Computed values

Calculations on antifluorite Ir$_2$P(110) covered by rhombohedral PdCoO$_2$(01$\bar{1}$2) with r2SCAN+rVV10 yield a work of separation per unit area of 2.14 J m⁻², a closest atomic contact across the interface of 2.06 Å and a ΔΦ (PdCoO$_2$ relative to Ir$_2$P) of 0.105 eV.
Calculations on monoclinic Ca$_3$V$_2$O$_8$(100) covered by tetragonal MgF$_2$(101) with r2SCAN+rVV10 yield a work of separation per unit area of 0.80 J m⁻², a closest atomic contact across the interface of 1.93 Å and an interfacial dipole shift of -0.16 eV.